First-principles data

Task: estimate the r²SCAN result for Ta4MoC5 (space group I4/m).
Answer: net magnetic moment 0.00 μB/atom

Q: What does r²SCAN give for VW2AlC2 (space group P63/mmc)?
A: The net magnetic moment is 0.00 μB/atom.

Task: estimate the r2SCAN+U result for MgCoFe4O8 (space group C2/m).
Answer: net magnetic moment 0.21 μB/atom

Task: estimate the r2SCAN+rVV10 result for 1T'-TaTe2.
Answer: net magnetic moment 0.00 μB/atom

Task: estimate the r2SCAN+rVV10 result for ScHCl (space group R-3m).
Answer: net magnetic moment 0.00 μB/atom

Task: estimate the r²SCAN result for Cs2NaLaSb2 (space group Ibam).
Answer: net magnetic moment 0.00 μB/atom

Q: What does r2SCAN+D4 give for La2TeI2 (space group R-3m)?
A: The net magnetic moment is 0.00 μB/atom.

Q: What does r²SCAN give for TiWO5 (space group Cmcm)?
A: The net magnetic moment is 0.00 μB/atom.